Simulation summary

| Formula | Space group | Method | Result |
|---|---|---|---|
| orthorhombic AgIn | Cmcm | hybrid DFT (HSE06) | unit-cell volume (8 atoms) 169.3 Å³ |
| trigonal Hf3S4Se2 | P31m | HSE06+D3 | unit-cell volume 213.1 Å³; number of atoms in the cell 9 |
| LiPdIn4 | I4/mcm | r2SCAN+rVV10 | unit-cell volume 499.7 Å³; number of atoms in the cell 24 |
| monoclinic Pb(AsF6)F3 | C2/c | optB86b-vdW | unit-cell volume 617.3 Å³; number of atoms in the cell 44 |
| orthorhombic Y2Pd3Ga4 | Pbcn | DFT (r2SCAN) | unit-cell volume (36 atoms) 644.0 Å³ |
| rhombohedral Ga3Al2As5 | R3m | MACE-MPA-0+D3(BJ) (machine-learned potential) | unit-cell volume (hexagonal axes) 684.4 Å³; number of formula units Z 3; volume per atom 22.81 Å³ |
| ScZrBi2 | Pnnm | r2SCAN+rVV10 | unit-cell volume 216.6 Å³; number of atoms in the cell 8 |
| rhombohedral Ga6BiPO14 | R3m | DFT (PBE) | unit-cell volume (hexagonal axes) 801.4 Å³; number of atoms in the cell 66; volume per atom 12.14 Å³ |
| chalcopyrite BeSiAs2 | I-42d | DFT (r2SCAN) | unit-cell volume 303.0 Å³; number of formula units Z 4; volume per atom 18.94 Å³ |
| tetragonal Hf3ScAs2 | P-4m2 | PET-OMat-S (machine-learned potential) | unit-cell volume 115.0 Å³; number of formula units Z 1; volume per atom 19.17 Å³ |
| monoclinic Ba2LaO3 | C2/m | DFT (PBEsol) | unit-cell volume 227.3 Å³; number of formula units Z 2 |
| cubic KPN2 | Fd-3m | PET-MAD-S 1.6 (machine-learned potential) | unit-cell volume (32 atoms) 407.8 Å³; volume per atom 12.74 Å³ |
| monoclinic HfVO4 | C2/m | r2SCAN+U | unit-cell volume 311.5 Å³; number of formula units Z 4 |
| tetragonal MoNi8 | I4/mmm | EAM (force field) | unit-cell volume 202.9 Å³; number of formula units Z 2 |
| Ga2SiTe5 | P21 | r2SCAN+rVV10 | unit-cell volume (16 atoms) 503.0 Å³; volume per atom 31.44 Å³ |
| Ba3Dy2P4S16 | Pbcn | r2SCAN+D4 | unit-cell volume 2480 Å³; number of atoms in the cell 100 |
| orthorhombic Zr2NbFe2 | Immm | PET-OMat-S (machine-learned potential) | unit-cell volume (Z = 2) 172.1 Å³; volume per atom 17.21 Å³ |
| rhombohedral Pb5SSeTe3 | R3m | DFT (PBEsol) | unit-cell volume (hexagonal axes) 1193 Å³; number of formula units Z 3 |
| Mo2WRu4Co | C2/m | DFT (PBEsol) | unit-cell volume 219.3 Å³; number of atoms in the cell 16; volume per atom 13.71 Å³ |
| tetragonal ScHf4 | I4/m | DFT (r2SCAN) | unit-cell volume (Z = 2) 226.6 Å³; volume per atom 22.66 Å³ |
| Mg4SnSiO8 | P3m1 | rigid-ion Morse (force field) | unit-cell volume 163.2 Å³; number of formula units Z 1 |
| hexagonal Nd5Ge3C | P63/mcm | DFT (r2SCAN) | unit-cell volume (18 atoms) 458.8 Å³; volume per atom 25.49 Å³ |
| tetragonal Zr2Nb | I4/mmm | WC | unit-cell volume (Z = 2) 123.1 Å³ |
| trigonal W3O7 | P3 | DFT (r2SCAN) | unit-cell volume (20 atoms) 226.8 Å³; volume per atom 11.34 Å³ |
| rhombohedral LiAsH6 | R-3 | DFT (r2SCAN) | unit-cell volume (hexagonal axes) 206.2 Å³; number of atoms in the cell 24; volume per atom 8.593 Å³ |
| orthorhombic Re5Ga | Cmmm | DFT (PBEsol) | unit-cell volume 174.2 Å³; number of formula units Z 2 |
| CuZn2GaSe4 | I-4 | hybrid DFT (HSE06) | unit-cell volume 362.1 Å³; number of formula units Z 2; volume per atom 22.63 Å³ |
| hexagonal Pd5Cu | P-62m | DFT (r2SCAN) | unit-cell volume 86.93 Å³; number of formula units Z 1; volume per atom 14.49 Å³ |
| trigonal ordered Cd0.5Zn0.5O | P3m1 | DFT (PBEsol) | unit-cell volume 55.20 Å³; number of atoms in the cell 4 |
| triclinic SiI2 | P-1 | r2SCAN+D4 | unit-cell volume 484.2 Å³; number of atoms in the cell 12 |
| orthorhombic BaSrHf2O6 | Imm2 | hybrid DFT (HSE06) | unit-cell volume 282.7 Å³; number of formula units Z 2 |
| orthorhombic RbYMo2O8 | Pbcn | DFT (r2SCAN) | unit-cell volume (48 atoms) 783.8 Å³ |